When CmTc2O8 (space group P-3m1) is calculated with r²SCAN+rVV10, the distance to the convex hull is 0.0 meV/atom, the cohesive energy per atom is 5.62 eV per atom, the Fermi-level density of states is 0.39 per eV per atom, the bare electronic specific heat coefficient γ is 1.11 ×10⁻⁴ k_B/K per atom, the mass density is 5.65 g/cc and the total magnetization is 8 μB per formula unit.